Calculated properties

compound; space group; system; expt.; functional; remark; result
Ra3Mn2IrO9; R-3m; -; -; HSE06; -; calculated electronic band gap 0.00 eV
PtCu3Au; C2/c; -; -; r2SCAN; -; "unscreened plasma frequency 6.20 eV; rms band velocity at the Fermi level 8.11 ×10⁵ m/s; product of electrical resistivity ρ and carrier mean free path λ 10.7 ×10⁻¹⁶ Ω m²; minimum plasma energy ħω_p 5.92 eV; largest principal value of ωp 6.37 eV; electrical resistivity times electron mean free path (ρ·λ) for transport along the best axis 10.3 ×10⁻¹⁶ Ω m²"
KV4O10; Cmcm; -; -; r2SCAN+U; -; "R(450 nm) 17 %; R(550 nm) 17 %; R(633 nm) 13 %; R(650 nm) 13 %"
TiW; Amm2; -; -; PBEsol with spin–orbit coupling; -; "plasma energy ħω_p 4.2 eV; rms electron speed at EF 0.30 ×10⁶ m/s; density of states at the Fermi level for both spins 1.15 per eV per atom; λe-ph 0.60; electron-phonon coupling parameter for transport 0.58; phonon energy at which the cumulative transport electron-phonon coupling reaches half its total 20 meV"
Ta2Fe3Al; P6_3/mmc; -; -; r2SCAN; -; "mean Ta Bader volume 15.7 Å^3; mean Fe Bader volume 14.5 Å^3; mean Al Bader volume 7.1 Å^3"
ScHfN2; P4/mmm; -; -; r2SCAN; -; "partial DOS of Sc 3d states at EF per eV and Sc atom 0.31; partial DOS of Hf 5d states at EF per eV and Hf atom 0.36; partial DOS of N 2p states at EF per eV and N atom 0.071"
CdIn4As4Se; R3m; Cd antisite on the In site (CdIn), site 3a at 0 0 0.6, in the growth that favours it most; -; r2SCAN+rVV10 with HSE06 band edges; -; defect formation energy with EF halfway between the VBM and CBM 0.25 eV
Ba2Si5N8; Pmn2_1; -; -; r2SCAN; -; "average phonon frequency of the Ba atoms 113 1/cm; average phonon frequency of the Si atoms 528 1/cm; average phonon frequency of the N atoms 611 1/cm"
CoPd3Ni3; Imm2; -; -; HSE06; -; highest spin moment of any atom 2.305 Bohr magnetons
ZnInGa; F-43m; -; -; r2SCAN; -; "unscreened plasma frequency 8.96 eV; rms band velocity at the Fermi level 13.6 ×10⁵ m/s; product of electrical resistivity ρ and carrier mean free path λ 8.61 ×10⁻¹⁶ Ω m²"
FrPaS3; Pm-3m; -; -; HSE06; -; calculated electronic band gap 2.08 eV
Li4RhHfO6; C2; -; -; r2SCAN; -; "average net Bader charge per Li atom 0.90 e; average net Bader charge per Rh atom 1.52 e; average net Bader charge per Hf atom 2.63 e; average net Bader charge per O atom -1.29 e"
MnCuAuZn; F-43m; -; -; r2SCAN; -; N(EF) 0.37 per eV per atom
Ti5Si3; P63/mcm; -; -; r2SCAN; -; mean αL (1000 K) 9.1 ppm/K
Al2SSeTe; P1; P1 order with 52% unlike pairs; -; r2SCAN; -; "mass density 3.638 g cm⁻³; mean nearest-neighbour distance 2.377 angstrom; unit-cell parameter a 6.903 angstrom; lattice parameter b 6.973 angstrom; cell parameter along the c axis 8.793 angstrom"
Zr2TeS3; C2/m; -; -; r2SCAN with spin–orbit coupling; The undoped crystal's own electrons and holes change the coefficient by 10 μV/K or more up to 10¹⁹ per cm³ at 300 K, up to 10²⁰ at 600 K and up to 10²⁰ at 900 K, and the second set's often at heavier doping and lower temperature too. Those values hang on the gap, and on giving electrons and holes the same relaxation time. r2SCAN usually makes a gap too narrow. HSE06 gives these bands a gap of 0.39 eV; "ni at 300 K 4.3e+18 cm^-3; ni at 600 K 3.2e+19 cm^-3; ni at 900 K 8.3e+19 cm^-3"
Si28.6Zr5.5O61.3N4.6 glass; -; -; -; r2SCAN+rVV10; a learned potential made the glass; "ρ 2.613 g cm⁻³; Young's modulus (Y) 68.739 GPa; mean cation coordination number 4.176; average nearest-neighbor bond length 1.708 angstrom; energy of formation from the elements -2.887 eV/atom"
CoRh2Ni; I-4m2; -; -; LDA; -; net magnetic moment μ 0.55 Bohr magnetons per atom
defect chalcopyrite HgGa2S4; I-4; -; band gap 2.84 eV (300 K, same data interpreted as direct gap, unpolarized, optical measurements); B3LYP; -; calculated electronic band gap 2.69 eV
Zr5Te4; I4/m; at 300 K; -; r2SCAN; -; "frequency below which phonons contribute 50% of κL 46 1/cm; frequency below which phonons contribute 90% of κL 116 1/cm"
zinc-blende GaSb; F-43m; -; -; r2SCAN+rVV10; -; highest principal lattice thermal conductivity (LTC) at 300 K from an r2SCAN phonon BTE calculation 37.55 W/(m·K)
olivine LiFeAsO4; Pnma; -; -; r2SCAN+U; -; "electric field gradient (EFG) Vzz at lithium nuclei 0.109 ×10²¹ V/m²; (Vxx − Vyy)/Vzz at the Li site 0.48; absolute value of eQV_zz/h at the lithium nucleus 0.105 MHz; frequency of the uppermost Li NQR line 0.055 MHz; electric field gradient (EFG) Vzz at iron nuclei 17.1 ×10²¹ V/m²; (Vxx − Vyy)/Vzz at the Fe site 0.46"
La8AsSe3S4; R-3m; -; -; r2SCAN+rVV10; -; bulk modulus K 80 GPa
Ag3O; P-31m; holes in the valence band; -; HSE06 with spin–orbit coupling; -; highest power factor normalised by the relaxation time at 300 K with a Seebeck coefficient of magnitude no less than 100 microvolts per K 11 ×10¹⁰ W/(m K² s)
C10H6N2O4; P-1; -; -; r2SCAN+rVV10; -; "C11 16.7 GPa; C12 10.6 GPa; C13 9.9 GPa; C22 33.2 GPa; C23 8.0 GPa; C33 31.2 GPa"
F-43m GaSb(110) on P-4m2 CdZnTe2(100) [zincblende (110)], fit 2; -; -; -; r2SCAN+rVV10 with HSE06 band edges; not checked against measurements; "valence band offset (GaSb relative to CdZnTe2) 0.74 eV; conduction band offset (GaSb relative to CdZnTe2) -0.18 eV"
Sr5Au2Ga; I4/mcm; -; -; r2SCAN; metallic, and in good metals electrons carry most of the heat; "ratio of bulk to shear moduli (K/G) 2.35; longitudinal speed of sound 2.89 km s⁻¹; transverse sound velocity 1.51 km s⁻¹; average speed of sound 1.69 km s⁻¹; Debye temp. 155 K; minimum lattice contribution to the thermal conductivity 0.31 W/(m·K)"
Mg4PtPdGe2; P-6m2; -; -; r2SCAN; -; formation energy from the elements -0.53 eV/atom
Ba2Cu3O4Cl2; I4/mmm; (001)-oriented surface, half a layer of Cl termination above Ba; -; r2SCAN; -; surface energy σ 0.43 J/m^2
K2Ni3S4; Fddd; -; -; r2SCAN; -; energy offset between the first and second valence bands 0.00 eV
CoTcO4Br; P-1; -; -; HSE06; -; calculated electronic band gap 2.17 eV
barium trimolybdate; P2_1/c; (001)-oriented surface, O termination above O and Ba, from the bulk band edges; -; r2SCAN; -; surface IP 7.05 eV